r2SCAN+U run on PuMoF6 (C2/m) finished: nearest neighbours (Mo–F) = 2.03 Å, nearest neighbours (Pu–F) = 2.38 Å
r2SCAN run on RbUOsO6 (Imma) finished: nearest neighbours (Os–O) = 1.88 Å, nearest neighbours (U–O) = 2.07 Å, nearest neighbours (Rb–O) = 3.18 Å
r2SCAN run on Tm2Fe12P7 (P-6) finished: nearest neighbours (Fe–P) = 2.18 Å, nearest neighbours (Tm–P) = 2.81 Å
r2SCAN run on MnGe2 (I4/mcm) finished: nearest neighbours (Mn–Mn) = 2.52 Å, nearest neighbours (Mn–Ge) = 2.60 Å
r2SCAN run on MgAg6Ga2 (C2/m) finished: nearest neighbours (Ag–Ga) = 2.80 Å, nearest neighbours (Mg–Ag) = 2.83 Å
r2SCAN run on RbCoH4 (C2/m) finished: nearest neighbours (Co–H) = 1.47 Å, nearest neighbours (Rb–H) = 2.70 Å
r2SCAN run on YTh3O8 (C2/m) finished: nearest neighbours (Y–O) = 2.32 Å, nearest neighbours (Th–O) = 2.40 Å
r2SCAN+U+rVV10 run on TlVF2 (R-3m) finished: nearest neighbours (V–F) = 2.10 Å, nearest neighbours (Tl–F) = 3.11 Å